Computed values

Calculations on Tl2Ba2O5 in Ima2, orthorhombic with PET-MAD-S 1.6 (machine-learned potential) yield a softest optical mode frequency at q = 0 (negative if unstable) of -56.54 cm⁻¹.